DFT results

HSE06 gives TiNb₂WC₄ (R3m) a computed energy band gap of 0.00 eV.

HSE06 gives K2Pb(SeO4)2 (R-3m) a computed energy band gap of 5.30 eV.

HSE06 gives NaInSiF6 (P312) a computed energy band gap of 5.30 eV.

rev-vdW-DF2 predicts that La2SeF2Cl2 (R-3m) has a computed energy band gap of 2.68 eV.

r2SCAN's gap plus its shift to 300 K, by r2SCAN's harmonic phonons, and in part a learned potential's expansion of a structure that it relaxed and DFT didn't predicts that wurtzite AlN (r2SCAN-optimized structure) has a computed energy band gap of 4.33 eV. Experiment gives it a band gap of 6.2 eV (wurtzite, 300 K, direct).

BLYP predicts that NbW₄Mo₅ (P4/mmm) has a computed energy band gap of 0.00 eV.

PBEsol predicts that Cs2GeClBr3 (Immm) (-2% biaxial strain in the (001) plane) has a computed energy band gap of 1.01 eV.

HSE06 predicts that Ba₂N₂Se (C2/c) has a computed energy band gap of 1.33 eV.